Calculated properties

ScMnGa [Imma] by r²SCAN → distance between nearest manganese atoms 2.58 Å, NN Mn–Ga separation 2.63 Å, NN Sc–Mn separation 3.05 Å
tetragonal RbEu$_2$Br$_5$ [I4/mcm] by r2SCAN+rVV10 shifted to the HSE06 gap → static refractive index n(0) 1.82, electronic contribution to the dielectric constant 3.32, refractive index at 589 nm 1.86, Δn (long-wavelength limit) 0.054, birefringence (λ = 589 nm) 0.067, Abbe coefficient 25
orthorhombic BaPu$_2$Se$_4$ [Cmcm] by r2SCAN+rVV10 shifted to the HSE06 gap → calculated absorption onset relative to the band gap 0.34 eV, direct absorption edge (α = 10 μm⁻¹) 2.22 eV, absorption coefficient at 589 nm from direct transitions 6.5 per μm, ideal PCE at 0.5 μm absorber thickness (direct transitions only) 21.1 %
tetragonal BaScP [P4/nmm] by r2SCAN+rVV10 → Ba 5p orbital occupancy per atom 6.0, occupied Ba 5p band center relative to the Fermi level -14.39 eV, Sc 3d orbital occupancy per atom 2.0, occupied Sc 3d band center relative to the Fermi level -1.95 eV, P 3p orbital occupancy per atom 4.4, occupied P 3p band center relative to the Fermi level -3.15 eV